DFT results

Calculations on Hg₇Rb₂ (P3̄m1) with DFT-r2SCAN yield a states at the Fermi level per eV per atom of its element (Hg 5d) of 0.003.

Calculations on MgAl2O4 (R3m) with DFT-r2SCAN yield a gap slope with pressure of 42.2 meV/GPa, a theoretical gap slope with log volume of -8.43 eV, a theoretical least direct gap slope with log volume of -8.39 eV and a hydrostatic bulk modulus of 200 GPa. In experiments on MgAl2O4 (spinel, Fd-3m), the bulk modulus is 194 GPa (high-pressure structure study).

Calculations on Ga2Al2As2O9 (Pbam) (at 600 K) with DFT-r2SCAN yield a lattice thermal conductivity (a) of 2.7 W/(m K) and a lattice thermal conductivity (b) of 2.9 W/(m K).

With DFT-r2SCAN, we obtain for TaAu4 (I4/mmm) an elastic constant (C11) of 224 GPa, an elastic constant (C12) of 133 GPa, an elastic constant (C13) of 153 GPa, an elastic constant (C33) of 193 GPa, an elastic constant (C44) of 45.5 GPa and an elastic constant (C66) of 27.9 GPa.

Calculations on a S monovacancy in GaInAg₂S₄ (I4̄) (optimal growth conditions for forming the defect) with r²SCAN with HSE06 band edges yield a formation energy with Fermi level in mid gap of 1.78 eV.

With r²SCAN+rVV10, we obtain for glassy tin gallium zinc oxide (Sn₀.₅₂Ga₀.₂₄Zn₀.₂₄O₁.₆₄) (remark: a learned potential made the glass) a harmonic heat capacity (500 K) of 0.489 J/(g K) and a harmonic heat capacity (600 K) of 0.505 J/(g K).

With r²SCAN+rVV10, we obtain for a (010)-oriented surface of ZnDyCsSe₃ (Cmcm) (Cs termination above 2 Se) a tensile surface stress averaged over directions of -0.2 N/m.

Calculations on Al₂Zn₂Li₂AsP₃ (P4̄m2) (temperature: 300) with Boltzmann equation in PET-MAD, on a structure that the potential relaxed and DFT didn't yield a share of the lattice thermal conductivity that is tunnelling between modes at 300 K by the Boltzmann equation in a learned potential of 1.86 %, a share of the heat-carrying phonons' scattering that is by four-phonon collisions at 300 K by the Boltzmann equation in a learned potential of 6.6 %, a free path beyond which half of the heat is carried at 300 K by the Boltzmann equation in a learned potential of 72.2 nm, a lattice thermal conductivity along a at 300 K by the Boltzmann equation in a learned potential of 10.99 W/(m K), a lattice thermal conductivity along b at 300 K by the Boltzmann equation in a learned potential of 10.99 W/(m K) and a lattice thermal conductivity along c at 300 K by the Boltzmann equation in a learned potential of 6.08 W/(m K).

With r²SCAN+rVV10, we obtain for Sr4N2IBr (R-3m) a theoretical least direct gap with spin-orbit coupling of 2.19 eV.

With DFT-r2SCAN, we obtain for Cu4As (I4/m) an electrons per atom (filled shells, Cu 3d) of 9.7, a band centre from the Fermi level (filled shells, Cu 3d) of -3.28 eV, an electrons per atom (filled shells, As 4s) of 1.8, a band centre from the Fermi level (filled shells, As 4s) of -11.56 eV, an electrons per atom (filled shells, As 4p) of 4.0 and a band centre from the Fermi level (filled shells, As 4p) of -4.84 eV.

With r²SCAN+rVV10, we obtain for Cd₂Ba₅Sb₅F (Cmcm) an electrons per atom (filled shells, Sb 5p) of 4.5, a band centre from the Fermi level (filled shells, Sb 5p) of -1.73 eV, an electrons per atom (filled shells, F 2p) of 5.7 and a band centre from the Fermi level (filled shells, F 2p) of -6.03 eV.

With PET-OMAD-S (machine-learned potential), we obtain for 2H-gallium arsenide an energy relative to the zinc blende structure of 3.83 meV/atom.